First-principles data

With DFT-r2SCAN, we obtain for La2PtGe (space group Amm2) a unit cell volume (8 atoms) of 211.9 Å³ and a volume per atom of 26.49 Å³.
With DFT-r2SCAN, we obtain for tetragonal AgNaI$_{2}$ (space group I4$_{1}$/amd, #141) a unit cell volume of 497.4 Å³ and a number of formula units Z of 4.
Calculations on tetragonal Al$_{2}$PbTe$_{4}$ (space group I422, #97) with SCAN yield a unit cell volume (Z = 2) of 454.4 Å³.
With MACE-MPA-0 (machine-learned potential), we obtain for orthorhombic Al$_{4}$IrNiCo$_{2}$ (space group Pmm2, #25) a unit cell volume of 98.61 Å³ and a number of atoms in the cell of 8.
With PET-OMat-S (machine-learned potential), we obtain for hexagonal VTaN$_{2}$ (space group P$\bar{6}$, #174) a unit cell volume of 127.1 Å³ and a number of atoms in the cell of 12.
With DFT-PBE, we obtain for Nb3Co4Si4 (space group Immm) a unit cell volume of 289.1 Å³ and a number of formula units Z of 2.
With vdW-DF-cx, we obtain for rhombohedral AlScYLaO$_{6}$ (space group R3, #146) a unit cell volume (hexagonal axes) of 372.0 Å³ and a number of atoms in the cell of 30.
With DFT-PBEsol, we obtain for hexagonal SnYGe (space group P6$_{3}$/mmc, #194) a unit cell volume of 144.1 Å³ and a number of formula units Z of 2.
With DFT-PBEsol, we obtain for Cd2Zn5S4Se3 (space group R3m) a unit cell volume (hexagonal axes, 42 atoms) of 927.3 Å³ and a volume per atom of 22.08 Å³.
With GFN1-xTB (tight binding), we obtain for SnSi7C8 (space group R3m) a unit cell volume (hexagonal axes) of 552.5 Å³, a number of atoms in the cell of 48 and a volume per atom of 11.51 Å³.
With DFT-r2SCAN, we obtain for rhombohedral CsSbSeTe (space group R3m, #160) a unit cell volume (hexagonal axes, 12 atoms) of 435.3 Å³.
With MACE-MPA-0 (machine-learned potential), we obtain for Ta3Nb3Al4 (space group Amm2) a unit cell volume of 341.9 Å³ and a number of formula units Z of 2.
Calculations on hexagonal GaW$_{3}$C$_{2}$ (space group P6$_{3}$/mmc, #194) with DFT-PBEsol yield a unit cell volume of 146.7 Å³ and a number of atoms in the cell of 12.
With GFN1-xTB (tight binding), we obtain for trigonal B$_{2}$NAs (space group P3m1, #156) a unit cell volume of 39.05 Å³, a number of formula units Z of 1 and a volume per atom of 9.762 Å³.
With DFT-r2SCAN, we obtain for Ni3Ag3Sn2 (space group Pm) a unit cell volume of 125.2 Å³ and a number of formula units Z of 1.
With SCAN+rVV10, we obtain for tetragonal Co$_{3}$NbSi$_{5}$ (space group I$\bar{4}$m2, #119) a unit cell volume of 238.2 Å³ and a number of formula units Z of 2.
With DFT-HSE06, we obtain for demicheleite-(I) (BiSI) (space group Pnma, #62) (remark: it relaxed far from the starting structure) a unit cell volume of 405.4 Å³ and a number of formula units Z of 4.
With r²SCAN+rVV10, we obtain for hexagonal V$_{2}$OCl$_{2}$ (space group P$\bar{6}$m2, #187) a unit cell volume of 81.80 Å³ and a number of atoms in the cell of 5.
Calculations on monoclinic Zn$_{3}$Hg$_{3}$Te$_{4}$Se$_{2}$ (space group Cm, #8) with Stillinger-Weber (force field) yield a unit cell volume (24 atoms) of 693.2 Å³.
Calculations on orthorhombic GaIn$_{2}$Pt$_{2}$ (space group Immm, #71) with DFT-r2SCAN yield a unit cell volume (Z = 2) of 186.7 Å³.
Calculations on cubic RuPd$_{3}$ (space group Pm$\bar{3}$m, #221) with DFT-PBEsol yield a unit cell volume (4 atoms) of 56.82 Å³ and a volume per atom of 14.21 Å³.
With r²SCAN+rVV10, we obtain for tetragonal Na$_{2}$O$_{2}$ (space group P4/mbm, #127) a unit cell volume (Z = 2) of 104.2 Å³.
Calculations on YScN2 (space group C2/m) with SevenNet-0 (machine-learned potential) yield a unit cell volume (Z = 4) of 211.4 Å³ and a volume per atom of 13.21 Å³.
Calculations on cubic GaIrTiZn (space group F$\bar{4}$3m, #216) with vdW-DF3-opt1 yield a unit cell volume of 227.4 Å³ and a number of atoms in the cell of 16.
Calculations on ZnHg2Cu3 (space group P-3m1) with r²SCAN+SOC yield a unit cell volume (Z = 1) of 89.36 Å³.
Calculations on Fe2Sn3Pb (space group Fmm2) with SevenNet-l3i5 (machine-learned potential) yield a unit cell volume of 483.3 Å³ and a number of formula units Z of 4.
Calculations on monoclinic TaHf$_{2}$S$_{3}$Te$_{3}$ (space group Cm, #8) with r²SCAN+D3(BJ) yield a unit cell volume of 466.6 Å³, a number of formula units Z of 2 and a volume per atom of 25.92 Å³.
Calculations on tetragonal SnO$_{2}$ (space group I$\bar{4}$2d, #122) with rVV10 (remark: doubtful: it relaxed to a cell whose proportions differ from the given one's by over 8%) yield a unit cell volume (Z = 4) of 253.4 Å³.
Calculations on tetragonal Fe$_{4}$Ga$_{4}$N (space group I4/mmm, #139) with DFT-PBEsol yield a unit cell volume (Z = 2) of 211.4 Å³ and a volume per atom of 11.75 Å³.
Calculations on tetragonal YCa$_{3}$O$_{4}$ (space group I4/mmm, #139) with DFT-PBEsol yield a unit cell volume of 214.7 Å³ and a number of formula units Z of 2.
Calculations on rhombohedral Nb$_{2}$CCl$_{2}$ (space group R$\bar{3}$m, #166) with r²SCAN+rVV10 yield a unit cell volume (hexagonal axes, 15 atoms) of 251.5 Å³.
With PET-OMat-S (machine-learned potential), we obtain for monoclinic AgPd$_{6}$Fe$_{2}$ (space group C2/m, #12) a unit cell volume of 270.1 Å³ and a number of formula units Z of 2.